DFT results

Within PBEsol, Ba₄ZrTa₂RuO₁₂ (space group R3̄m) is found to have a cell volume V (hexagonal axes, 60 atoms) of 859.8 Å³. MgLaAuGa (space group F4̄3m) was studied in PET-OMat-S (machine-learned potential), where its cell volume V (16 atoms) equals 369.0 Å³.